r2SCAN gives La3Ga3Al2SnO14 (space group P321) a bulk elastic modulus of 139 GPa.
r2SCAN gives SrCaCu2Ga2 (space group P-3m1) an EFG tensor eigenvalue V_zz for Sr of -4.12 ×10²¹ V/m², an EFG asymmetry (Sr) of 0.00, a magnitude of e²qQ/h at the Sr site of 30.4 MHz, a maximum strontium nuclear quadrupole resonance (NQR) frequency of 5.07 MHz, an EFG tensor eigenvalue V_zz for Ca of -0.07 ×10²¹ V/m² and an EFG asymmetry (Ca) of 0.00.
r2SCAN gives CaIrInGa (space group C2/m, monoclinic) a heat of formation of -0.61 eV per atom.
r2SCAN predicts that MgPd2 (space group Pnma, orthorhombic) has a σ_abs/V for a small spherical nanoparticle in water at λ = 400–700 nm of 21 μm²/μm³ and a σ_abs/V for a small spherical nanoparticle in water at λ = 700–1350 nm of 4.5 μm²/μm³.
HSE06 gives Bi2WO6 (space group Aea2, orthorhombic) (+2% biaxial strain in the (100) plane, other dimensions held) a theoretical minimum direct energy gap of 3.803 eV, an E(ε) − E(0) of 4.222 meV/atom and a direction-averaged in-plane stress σ_ip (positive for tension) of 2.364 GPa.
r2SCAN+rVV10 with HSE06 band edges predicts that a vertical ZrSe2/HfSeS heterostructure of monolayers (remark: this method failed a lab check: barrier for holes) has a valence band discontinuity ΔE_v (positive if higher in HfSeS) of -0.157 eV.
r2SCAN gives DyTaO4 (space group C2/c, monoclinic) (at 600 K) a lattice thermal conductivity κ_L of an individual 100 nm crystallite along the a axis of 3.1 W/(m·K), a lattice thermal conductivity along the b axis within a single 100 nm grain of 2.1 W/(m·K) and a lattice thermal conductivity along the c axis within a single 100 nm grain of 3.0 W/(m·K).
r2SCAN with HSE06 band edges gives interstitial O in Y4Hf3O12 (space group P-1) a (+2/+1) defect level above the top of the valence band of 0.41 eV, a (+2/+1) defect level below the bottom of the conduction band of 5.71 eV, a (+1/0) defect level above the top of the valence band of 0.99 eV, a donor ionization energy (+1/0) of 5.12 eV, a (0/-2) defect level above the top of the valence band of 1.69 eV and a (0/-2) defect level below the bottom of the conduction band of 4.43 eV.
r2SCAN gives Co5Si (space group C2/m, monoclinic) a μ_0M_s of 1.50 T and a degree of spin polarisation at the Fermi energy of -58 %.
r2SCAN+U gives Na15W4O20 (space group P-1, triclinic) a D_calc of 4.85 g cm⁻³ and a signed distance to the hull of all other phases (positive above) of 29 meV/atom.
r2SCAN gives Y2AgIn (space group P4/mmm, tetragonal) a wavelength of the dip in R(λ) of 420 nm and a R_min at the reflectivity dip of 46 %.
HSE06 gives ordered CdS0.6Se0.4 (space group I-4m2, tetragonal) (+1% uniaxial strain along [001]) a cell volume per atom of 26.9 Å^3/atom.
r2SCAN+U predicts that Bi2FeGaO6 (space group P1, triclinic) has an energy above the hull (EAH) of 20 meV/atom, a D_calc of 7.95 g cm⁻³ and a heat of formation with spin-orbit effects included of -1.551 eV per atom.
r2SCAN gives ScNi4Cd (space group F-43m) a Sc 3d PDOS at E_F (states/eV/Sc atom) of 0.22, a Ni 3d PDOS at E_F (states/eV/Ni atom) of 0.76 and a Cd 4d PDOS at E_F (states/eV/Cd atom) of 0.006.
r2SCAN+U gives VO2 (space group P-1, triclinic) an average phonon frequency of the V atoms of 309 cm⁻¹ and an average phonon frequency of the O atoms of 447 cm⁻¹.
r2SCAN+rVV10 gives Rb3Sb2I6Cl3 (space group P-3m1, trigonal) a n(Rb 4p) per atom summed over filled states of 6.0, a band center ε_4p − E_VBM of occupied Rb states of -10.73 eV, a n(Sb 5s) per atom summed over filled states of 1.9, a band center ε_5s − E_VBM of occupied Sb states of -8.15 eV, a n(Sb 5p) per atom summed over filled states of 2.3 and a n(I 5p) per atom summed over filled states of 5.4.
r2SCAN+rVV10 gives BaAgP(10-10) covered by Cr(100) a shortest distance across the interface of 2.37 Å and an interfacial dipole shift of 0.43 eV.
r2SCAN gives trigonal K2GeF6 a high-frequency dielectric constant of 2.03, an ε_ion of 4.26, a refraction index of 1.42, a birefringence of 0.012, a below-bandgap Fresnel reflectance of 0.031 and an electronic polarisability of 7.66 Å³ per formula unit. As measured, it has a refractive index of 1.381 (at 589 nm, least principal value).
r2SCAN+rVV10 gives KAgS (space group Pnma, orthorhombic) an energy above the hull (EAH) of 18 meV/atom, a cohesive energy (E_coh) of 3.16 eV per atom and a D_calc of 3.25 g cm⁻³.
LDA predicts that rock-salt CrN (space group Fm-3m, cubic) has a heat of formation of -0.68 eV per atom. In experiments on it, the formation enthalpy is -123.4 kJ/mol (298 K).
r2SCAN gives WSi (210) (space group P213, cubic) an E_vac − E_F of 4.71 eV.
r2SCAN gives Na_{i} in glassy In0.4O0.6 (mean over sites, Fermi level at the valence band's top, against bcc Na) (remark: the same calculation in HSE06 failed its lab check; a learned potential made the glass) a ΔE_f (charge state +1) of -2.51 eV.
r2SCAN-L predicts that Mo4InC2As (space group P-6m2, hexagonal) has a heat of formation of -0.07 eV per atom.
r2SCAN predicts that K3NaOs2O8 (space group P-3m1, trigonal) has an EFG tensor eigenvalue V_zz for Na of -0.60 ×10²¹ V/m², an EFG asymmetry (Na) of 0.00, a magnitude of e²qQ/h at the Na site of 1.51 MHz and a maximum sodium nuclear quadrupole resonance (NQR) frequency of 0.753 MHz.